Simulation summary

* NaTe (space group P63/mmc): LDA (remark: doubtful: the gap is so narrow that the bands may be crossed or inverted) calculated smallest direct gap 0.060 eV
* Zr2PdSb3 (space group P-4m2, tetragonal): r2SCAN interband part of Im ε(ω) at a photon energy of 3 eV 15, interband part of Im ε(ω) at a photon energy of 5 eV 10
* Im-3m Cs(110) on Pm-3m LaAlO3(110): r²SCAN+rVV10 (remark: this method failed a lab check: work of separation) interface separation energy 0.51 J/m2
* Ti4PdN2 (space group Cmcm, orthorhombic): r2SCAN spectral width of the indefinite-permittivity range 0.00 eV, average interband ε₂ between 800 and 2500 nm 39
* Tl2ZrS3 (space group P21/m, monoclinic): r²SCAN+rVV10 mean vibrational wavenumber of the Tl sublattice 46 1/cm, mean vibrational wavenumber of the Zr sublattice 152 1/cm, mean vibrational wavenumber of the S sublattice 218 1/cm
* LiPtF6 (space group P-31c): HSE06 calculated smallest direct band-gap energy E_g,dir 1.23 eV
* SiO2(001) (P41212) on top of cubic C(100): r²SCAN+rVV10 interface separation energy 3.28 J/m2, minimum distance across the interface d_min 1.40 angstrom, interfacial dipole 1.15 eV
* RuRhCuSi (space group F-43m, cubic): r2SCAN absorption cross section per particle volume (C_abs/V) for a small sphere immersed in water, 400 to 700 nm 18 μm²/μm³, absorption cross section per particle volume (C_abs/V) for a small sphere immersed in water, 700 to 1350 nm 6.5 μm²/μm³